DFT results

We ran PBE on Rb2Hg2PdBr8 (C2/m, monoclinic) and found that its magnetic moment per atom is 0.0 μB/atom. We ran r²SCAN on NaLiHgS2 (P3m1) and found that its hole effective mass in the heaviest direction is 2.25 m₀, its separation ΔE between the top valence band and the next lower band at the hole band edge is 0.00 eV, its minimum direct CB1–CB2 splitting near the CBM is 3.70 eV, its closest approach in energy of the top valence band to the next lower band around the VBM is 0.00 eV, its abs(Ec↑ − Ec↓) is 0.00 eV and its energy separation between the VBM and the opposite-spin valence band edge is 0.00 eV. When TiTaC2 (P4/mmm) is calculated with r²SCAN, the E_form is -1.0 eV atom⁻¹. When InGaPAs (P3m1, trigonal) is calculated with PBEsol, the average volume per atom is 24 Å3/atom. When RbNaH2O2 (Pm, monoclinic) is calculated with MACE-MPA-0 (machine-learned potential), the lowest zone-centre optic mode frequency (negative when imaginary) is 59.16 cm^-1. We ran PBE on GaSe (P-6m2) and found that its calculated minimum direct band gap is 0.793 eV. When it is measured, the smallest direct gap is 2.03 eV (ε, single crystal, 300 K, from excitonic lineshape fit to absorption edge, E perpendicular to c, optical absorption). We ran r²SCAN on YAl2Si2 (P-3m1, trigonal) and found that its phonon resistivity ρph perpendicular to c at T = 300 K is 10.59 μΩ-cm, its phonon resistivity ρph parallel to c at T = 300 K is 114.5 μΩ-cm and its λ is 0.275. When BeV2O2F2 (I41md, tetragonal) is calculated with r²SCAN+U, the mass density is 4.32 g cm⁻³. We ran PBE+U on CaFe2Mn2O8 (C2/m, monoclinic) and found that its average volume per atom is 11 Å3/atom. When a 2D sheet of CrPS4 (C2/m, monoclinic) (1-layer slab) is calculated with rev-vdW-DF2, the energy of cleavage is 0.3 J/m^2. When a 2D sheet of 3R-ZnIn2S4 (1-layer slab) is calculated with PET-MAD-S 1.6+D3(BJ) (machine-learned potential), the energy of cleavage is 0.6 J/m^2. When wurtzite LiI ([11-20]–[0001] shear strain: +3%) is calculated with PBEsol, the lowest zone-centre optic mode frequency (negative when imaginary) is 28.93 cm^-1. When Li2ZnPb (Fm-3m, cubic) is calculated with r²SCAN, the average volume per atom is 18 Å3/atom. We ran PBE activation and segregation energies in a Korhonen-type stress, solute and void model on 200 nm grain size Cu–0.072% Sn with Σ5(310) CSL boundaries and found that its base-10 logarithm of the lifetime in hours is 3.26. When LaAgSn2O6 (P4/mmm, tetragonal) (at a pressure of 8 GPa) is calculated with PBEsol, the calculated minimum direct band gap is 2.086 eV. We ran r²SCAN on BaLu2O4 (P21/m, monoclinic) and found that its E_form is -3.5 eV atom⁻¹.